Computed values

Q: What does r²SCAN give for tetragonal TaMgO₃ (space group I4̄m2)?
A: The unit-cell volume is 116.6 Å³, the number of formula units Z is 2 and the volume per atom is 11.66 Å³.

Q: What does PET-MAD-S 1.6 (machine-learned potential) give for Zr2BC (space group Amm2)?
A: The unit-cell volume is 101.0 Å³, the number of formula units Z is 2 and the volume per atom is 12.62 Å³.

Task: estimate the r2SCAN+rVV10 result for monoclinic TiMnS₄ (space group P2/m).
Answer: unit-cell volume (6 atoms) 115.1 Å³

Q: What does r²SCAN give for cubic Mn₂CoTe₄ (space group Fd3̄m)?
A: The unit-cell volume (Z = 8) is 1450 Å³.

Q: What does AM05 give for hexagonal ZnCaGe (space group P6₃/mmc)?
A: The unit-cell volume (Z = 2) is 126.7 Å³ and the volume per atom is 21.12 Å³.

Q: What does LDA give for cubic PbBaGe₂O₆ (space group Fm3̄m)?
A: The unit-cell volume (Z = 4) is 455.0 Å³.

Task: estimate the SevenNet-0 (machine-learned potential) result for K2CdH4 (space group I4/mmm).
Answer: unit-cell volume (14 atoms) 230.0 Å³ and volume per atom 16.43 Å³

Q: What does PBEsol give for rhombohedral Sn₅C₄O (space group R3̄m)?
A: The unit-cell volume (hexagonal axes, Z = 3) is 414.5 Å³ and the volume per atom is 13.82 Å³.

Q: What does RPBE give for LiLaTi2O6 (space group I-42m)?
A: The unit-cell volume is 235.0 Å³ and the number of formula units Z is 2.

Q: What does PET-MAD-S 1.6 (machine-learned potential) give for trigonal Rb₂FrBr₃ (space group P3̄m1)?
A: The unit-cell volume is 270.3 Å³ and the number of atoms in the cell is 6.

Q: What does r2SCAN+U give for Ba2InMoO6 (space group I4/mmm)?
A: The unit-cell volume (Z = 2) is 283.0 Å³.

Q: What does r2SCAN+U give for Na3Fe4O8 (space group C2/m)?
A: The unit-cell volume is 336.3 Å³, the number of formula units Z is 2 and the volume per atom is 11.21 Å³.

Task: estimate the r2SCAN+D4 result for monoclinic BiTeO₃F (space group P2₁).
Answer: unit-cell volume (Z = 2) 185.0 Å³ and volume per atom 15.42 Å³

Q: What does vdW-DF-C09 give for monoclinic CuNa₂F₄ (space group P2₁/c)?
A: The unit-cell volume (14 atoms) is 170.7 Å³ and the volume per atom is 12.19 Å³.

Q: What does r²SCAN give for tetragonal SnMnS₂ (space group P4/nmm)?
A: The unit-cell volume (8 atoms) is 221.4 Å³.

Task: estimate the LDA result for monoclinic ZrHfCl₄Br₄ (space group P2).
Answer: unit-cell volume (10 atoms) 271.6 Å³